Task: estimate the r²SCAN result for gallium arsenide (GaAs).
Answer: volume of the conventional unit cell 182.0 Å³ and number of atoms in the cell 8

Q: What does vdW-DF-C09 give for rhombohedral Hg$_2$Ti$_3$Zr$_3$ (space group R32)?
A: The cell volume V (hexagonal axes) is 451.8 Å³, the number of atoms in the cell is 24 and the volume per atom is 18.82 Å³.

Task: estimate the MACE-MPA-0 (machine-learned potential) result for the Ga-Al-Bi compound GaAlBi₂ (space group No. 26).
Answer: volume of the unit cell 264.3 Å³ and number of formula units Z 2

Task: estimate the r²SCAN result for tetragonal rhodium silicide (RhSi) (space group P4/mmm).
Answer: unit cell volume 25.66 Å³ and number of atoms in the cell 2

Q: What does PBEsol give for tetragonal Al$_3$As$_5$In$_2$ (space group I$\bar{4}$m2)?
A: The cell volume V is 497.1 Å³, the number of formula units Z is 2 and the volume per atom is 24.86 Å³.

Task: estimate the r2SCAN+rVV10 result for monoclinic cesium lithium molybdate (CsLiMoO$_4$) (space group Cm).
Answer: volume of the conventional unit cell 276.6 Å³ and number of formula units Z 2

Task: estimate the PBEsol result for cubic Co$_4$GaNb (space group F$\bar{4}$3m).
Answer: cell volume (24 atoms) 282.3 Å³

Q: What does r²SCAN give for trigonal BeC$_2$Si$_2$ (space group P3m1)?
A: The volume of the conventional unit cell (Z = 1) is 52.10 Å³.

Q: What does r²SCAN give for tetragonal Al$_2$BeC$_2$ (space group I$\bar{4}$2d)?
A: The volume of the unit cell is 199.6 Å³ and the number of atoms in the cell is 20.

Q: What does PET-OMat-S (machine-learned potential) give for tetragonal Au$_2$HgS$_4$Si (space group I$\bar{4}$2m)?
A: The unit cell volume is 361.8 Å³, the number of formula units Z is 2 and the volume per atom is 22.61 Å³.

Task: estimate the PET-OMAD-S (machine-learned potential) result for BaSrPt2As2 (space group P-3m1).
Answer: unit cell volume 145.7 Å³, number of formula units Z 1 and volume per atom 24.29 Å³

Task: estimate the r²SCAN result for KZnP (space group P63/mmc).
Answer: unit cell volume 144.9 Å³ and number of atoms in the cell 6